First-principles data

Crystal  Symmetry  Case  Theory  Remark  Result  measured
trigonal TiZrCSe  P3̄m1  -  DFT (r2SCAN)  -  real part ε1 of the complex permittivity for 633 nm light 1.7; ε2 at 633 nm 12  -
K2Mn(CO3)2  R-3m  -  r2SCAN+U  -  G 22.3 GPa; Young's modulus 59.6 GPa; Poisson's ratio σ 0.34; D_calc 3.04 g/cm³; inverse volume compressibility 53.3 GPa; universal anisotropy 4.3  -
trigonal HgSnS₂  P3m1  -  r2SCAN+SOC  doubtful: it relaxed to a cell whose proportions differ from the given one's by over 8%  CBM effective mass 0.49 m_0  -
monoclinic ordered HfSSe₀.₆Te₀.₄  Cm  nanosheet, number of layers: 2  HSE06+D3  -  theoretical minimum direct energy gap 0.779 eV  -
cubic V  Pm3̄n  -  DFT (r2SCAN)  -  elastic stiffness C11 236 GPa; elastic stiffness C12 168 GPa; elastic stiffness C44 44.6 GPa  -
rhombohedral ordered Mg₂Sn₀.₅Si₀.₅  R3̄m  at a temperature of 300 K  DFT (r2SCAN)  -  κ_lat (a axis) 5.6 W/(m K); phonon thermal conductivity along b 5.6 W/(m K); phonon thermal conductivity parallel to c 4.5 W/(m K)  Mg2Sn0.5Si0.5 (alloy, Fm-3m): thermal conductivity = 1.9 W/(m K) (298 K, lattice part)
hexagonal ordered WSe₀.₅S₁.₅  P6̄m2  -  r2SCAN+D4  -  K0 53 GPa  -
PbCdSn2Te4  P2/m  -1.6% uniaxial strain along [001]  DFT (r2SCAN)  without LO-TO splitting  highest phonon wavenumber at q = 0 (without LO–TO splitting) 117 1/cm  -